KU2O6 [F-43m]
functional: r²SCAN+U
net spin moment (with spin-orbit coupling): 0.94 μB per formula unit

Cs2PaBr5F [I4mm, tetragonal]
functional: r²SCAN+rVV10
energy above hull: 39 meV/atom
cohesive energy: 4.10 eV/atom
density: 4.64 g/cm³
formation energy with spin-orbit coupling: -2.238 eV/atom

C12H10N2O3 [P-1]
functional: r²SCAN+rVV10
energy above hull: 357 meV/atom
cohesive energy: 5.05 eV/atom
density: 1.51 g/cm³

MgZr2Ru5B2 [P4/mbm, tetragonal]
functional: DFT-r2SCAN
resistivity times mean free path along worst axis: 21.0 ×10⁻¹⁶ Ω m²

Ba2MgS2Cl2 [I4/mmm, tetragonal]
functional: DFT-HSE06
hole mass (harmonic mean over directions): 0.765 m_e

RbK2Ag3Sb2 [R-3m, rhombohedral]
functional: WC
remark: doubtful: it includes the strain energy of another functional's geometry
energy of mixing from K3Ag3Sb2 and Rb3Ag3Sb2 in the R-3m structure: -11.86 meV/atom

La2Au6In [P-3m1, trigonal]
functional: DFT-r2SCAN
interband ε2 (3 eV): 5.8
interband ε2 (5 eV): 7.8

Ba2ReO5 [Pnma, orthorhombic]
functional: r²SCAN shifted to the HSE06 gap
refractive index at 589 nm (along a): 2.46
refractive index at 589 nm (along b): 2.65
refractive index at 589 nm (along c): 2.24

CoC34O4 [R-3m]
functional: r²SCAN+rVV10
energy above hull: 407 meV/atom
cohesive energy: 6.97 eV/atom
density: 1.97 g/cm³

Pb2Bi2STe4 [R3m]
functional: r²SCAN+rVV10
lattice constant a: 4.366 Å
lattice constant c: 54.92 Å
density: 7.555 g/cm³
mean distance to the nearest neighbour: 3.009 Å

Sr2Sn3 [P4/mbm, tetragonal]
functional: DFT-r2SCAN
absorption of a small sphere in water (400 to 700 nm): 17 μm²/μm³
absorption of a small sphere in water (700 to 1350 nm): 7.1 μm²/μm³

La2MoO6 [I-42m, tetragonal]
functional: DFT-r2SCAN
refractive indices for light polarised (across c): 1.969
refractive indices for light polarised (along c): 1.969

Li2PaPuCl8 [P-1, triclinic]
functional: r²SCAN+rVV10
site moments (Pa): 1.24 μB
site moments (Pu): 5.14 μB

UCo2Ge2 [I4/mmm, tetragonal], +2.4% (001) biaxial strain
functional: WC
remark: doubtful: the cells may be in different spin or electronic states, so their differences needn't come from the stated change
net magnetic moment: 0.33 μB per atom

Fe3Zn [Cmmm]
functional: DFT-r2SCAN
elastic constant (C44): 28.2 GPa
elastic constant (C55): 108 GPa
elastic constant (C66): 113 GPa

SnPb3Se2Te2 [Fmm2, orthorhombic]
functional: DFT-PBEsol
remark: without LO-TO splitting
highest zone-center phonon frequency: 114 cm⁻¹

NaCu2VSe4 [P-42m, tetragonal]
functional: r²SCAN+rVV10
energy above hull: 40 meV/atom
cohesive energy: 3.83 eV/atom
density: 4.02 g/cm³

RbCaCdBr5 [C2/c]
functional: r²SCAN+rVV10
formation energy: -1.73 eV per atom

PtMoO4 [P2/c, monoclinic]
functional: PET-MAD-S 1.6 (machine-learned potential)
volume: 11.1 Å³ per atom

monoclinic As2Se3 [P21/c], at 300 K
functional: r²SCAN+rVV10
median speed (heat carriers along the best direction): 1.3 km/s
median lifetime (heat carriers along the best direction): 11 ps

CaPO3F·2H2O [P-1, triclinic]
functional: r²SCAN+rVV10
rms displacement at 298 K (F, a): 0.152 Å
rms displacement at 298 K (F, b): 0.133 Å
rms displacement at 298 K (F, c): 0.133 Å

Y4CoPd3 [Pmm2, orthorhombic]
functional: DFT-r2SCAN
calculated band gap: 0.00 eV

rock salt cobaltous oxide
functional: r²SCAN+D3
remark: D3 may have made this false; in its own antiferromagnetic order
net magnetic moment: 0.00 μB per atom

Hf6Ni2N [C2/m, monoclinic]
functional: DFT-r2SCAN
resistivity times mean free path along worst axis: 33.2 ×10⁻¹⁶ Ω m²

ScPd2InGa2 [P-3m1, trigonal]
functional: DFT-r2SCAN
electrons per atom (filled shells, Sc 3d): 1.9
band centre from the Fermi level (filled shells, Sc 3d): -2.23 eV
electrons per atom (filled shells, Pd 4d): 9.3
band centre from the Fermi level (filled shells, Pd 4d): -3.52 eV
electrons per atom (filled shells, In 5s): 1.0
band centre from the Fermi level (filled shells, In 5s): -6.19 eV

Ba2(SO4)2·H2O [P21/m, monoclinic]
functional: DFT-HSE06
calculated least direct gap: 7.42 eV

LuPd2Ge [Pnma, orthorhombic]
functional: DFT-r2SCAN
electrons per atom (filled shells, Ge 4s): 1.3
band centre from the Fermi level (filled shells, Ge 4s): -9.57 eV
electrons per atom (filled shells, Ge 4p): 3.0
band centre from the Fermi level (filled shells, Ge 4p): -3.72 eV

Sr6Sn2NH [Fm-3m, cubic]
functional: DFT-r2SCAN
shear modulus: 32 GPa
Young's modulus: 74 GPa

AgZn2AlTe4 [I-42m]
functional: DFT-HSE06
formation energy: -0.55 eV per atom

TlNbOBr4 [C2]
functional: r²SCAN+rVV10
rms displacement at 298 K (Tl, a): 0.241 Å
rms displacement at 298 K (Tl, b): 0.150 Å
rms displacement at 298 K (Tl, c): 0.157 Å
rms displacement at 298 K (Nb, a): 0.129 Å
rms displacement at 298 K (Nb, b): 0.078 Å
rms displacement at 298 K (Nb, c): 0.110 Å

manganese(II) selenite (MnSeO3) [P21/c, monoclinic], (011) slab, terminated by O over Mn and SeO2, from the bulk band edges
functional: r²SCAN+U
surface electron affinity: 1.97 eV

Ba2LaReO6 [Fm-3m]
functional: DFT-r2SCAN
reflectance (450 nm): 17 %
reflectance (550 nm): 14 %
reflectance (633 nm): 12 %
reflectance (650 nm): 12 %